Computed values

With r2SCAN, we obtain for Ti2Co2Cu2GaAl (P-4m2) a calculated band gap of 0.0 eV. Calculations on FeCoSn2 (P2/m) with r2SCAN yield a calculated band gap of 0.0 eV. Calculations on Ge3S4Te2 (C2/m) with HSE06+D3(BJ) yield a calculated band gap of 0.0 eV. Calculations on K10Be4O9 (P-1) with HSE06 yield a calculated band gap of 4.1 eV. With HSE06, we obtain for Ca4NPTe (Cmcm) a calculated band gap of 1.5 eV. With HSE06, we obtain for Ag2SnTe2Se (Cmc21) a calculated band gap of 0.5 eV. Calculations on MgAgZn4Al6 (C2/m) with HSE06 yield a calculated band gap of 0.0 eV. In the lab, unstrained Co (A1, Fm-3m) shows a band gap of 0 eV (metallic, no gap). Calculations on Co (Fm-3m) (-3% uniaxial strain along [001], other dimensions held) with WC yield a calculated band gap of 0.0 eV.